We ran PBEsol+DMFT on HfSe$_{2}$Te$_{2}$Ti in P3m1 ((0001)-plane biaxial strain: +2%, cell clamped out of plane) and found that its Sommerfeld coefficient is 2.898 mJ/(mol K²).